Q: What does r²SCAN+rVV10 give for a neutral vacant Pt site (VPt) in Rh$_2$PtBi$_2$Sb (P6$_3$/mmc) (Pt-rich growth conditions)?
A: The E$_{form}$ is 0.4 eV.

Task: estimate the r²SCAN+rVV10 shifted to the HSE06 gap result for Rb3LiPa2S6 (C2/m).
Answer: computed absorption onset energy minus bandgap 0.02 eV, optical absorption edge at 10 μm⁻¹ (direct transitions only) 4.73 eV, α$_{direct}$ at λ = 589 nm 0.00 per μm and limiting efficiency of a 0.5-micrometre-thick solar cell based on the direct absorption spectrum 14.0 %

Q: What does r2SCAN give for Y$_4$ScAl$_5$ (P4/mmm)?
A: The width of the photon-energy range with hyperbolic dispersion is 0.00 eV and the mean interband ε″ (800–2500 nm) is 23.

Q: What does rVV10 give for FeMoSe$_4$Cl (P4/nmm)?
A: The lowest zone-center optical phonon frequency (negative if imaginary) is -45.45 cm⁻¹.

Task: estimate the HSE06 + spin-orbit coupling result for Hg$_2$CdS$_3$ (Cmc2$_1$).
Answer: intrinsic thermopower at 600 K with a scattering rate proportional to the density of states -832 μV K⁻¹ and intrinsic thermopower at 900 K with a scattering rate proportional to the density of states -543 μV K⁻¹

Q: What does r²SCAN with HSE06 band edges give for a vacant Si site (VSi) in Ag$_2$HgSiS$_4$ (I$\bar{4}$2m)?
A: The E$_{ZPL}$ (hole capture, initial charge -1) is 1.06 eV, the E$_{rel}$ (h⁺ capture at q = -1) is 0.46 eV, the emission maximum assuming radiative hole capture by a center of charge -1 is 0.59 eV and the luminescence band width at 300 K for capture of a hole by the defect with charge -1 is 0.37 eV.

Q: What does PBEsol give for CdHg4Se2Te3 (C2/m)?
A: The DOS near E$_F$ (about ±0.2 eV) is 0.493 states/eV per atom.

Q: What does r2SCAN give for Cd$_3$Ga$_2$As$_2$Se$_2$S (Imm2)?
A: The ΔE$_f$ is -0.6 eV per atom.

Task: estimate the r²SCAN with HSE06 band edges result for an interstitial Al atom (Al$_\text{i}$) in 3C-SiC (F$\bar{4}$3m) (remark: further charges may be stable).
Answer: transition level ε(+2/+3) measured from the VBM 1.69 eV and transition level ε(+2/+3) measured down from the CBM 0.54 eV

Q: What does r²SCAN+rVV10 with HSE06 band edges give for HfSeS on WS2 (remark: this method failed a lab check: barrier for holes)?
A: The valence-band edge of WS$_2$ above that of HfSeS is 0.282 eV.

Q: What does r²SCAN with HSE06 band edges give for a B-for-Si substitution (BSi) in Ba$_2$AgSi$_3$ (Fddd) (16f position, fractional coordinates 0.12, 0.47, 0.12, synthesis conditions most favouring the defect) (remark: further charges may be stable)?
A: The formation energy (charge +1, Fermi level at VBM) is 1.75 eV, the formation energy (charge 0, Fermi level at VBM) is 1.55 eV and the formation energy (charge -1, Fermi level at VBM) is 1.78 eV.

Task: estimate the r2SCAN result for BaSr$_4$O$_5$ (C2/m).
Answer: ΔE$_f$ -2.9 eV per atom

Task: estimate the r²SCAN+rVV10 shifted to the HSE06 gap result for Ag$_2$GeTeS$_2$ (Imm2).
Answer: computed absorption onset energy minus bandgap 0.04 eV, optical absorption edge at 10 μm⁻¹ (direct transitions only) 2.08 eV, α$_{direct}$ at λ = 589 nm 11 per μm and limiting efficiency of a 0.5-micrometre-thick solar cell based on the direct absorption spectrum 29.5 %

Q: What does HSE06 give for Br on S's site in SrS3 (P-421m) (site 4e at 0.18 0.68 0.47)?
A: The transition level ε(0/+1) measured from the VBM is 0.74 eV, the transition level ε(0/+1) measured down from the CBM is 1.84 eV, the transition level ε(−1/0) measured from the VBM is 1.35 eV and the transition level ε(−1/0) measured down from the CBM is 1.24 eV.

Task: estimate the PBEsol result for Ni$_3$Pb (Pm$\bar{3}$m) (at the lattice parameters of Pt$_3$Pb).
Answer: lowest zone-center optical phonon frequency (negative if imaginary) -83.83 cm⁻¹

Q: What does r²SCAN + spin-orbit coupling give for CrFeIr$_2$ (P4/mmm)?
A: The m$_L$(Cr) with spins along the c direction is 0.031 μB, the m$_L$(Fe) with spins along the c direction is 0.073 μB, the Cr orbital magnetic moment (spin quantization axis along a) is 0.069 μB and the Fe orbital magnetic moment (spin quantization axis along a) is 0.075 μB.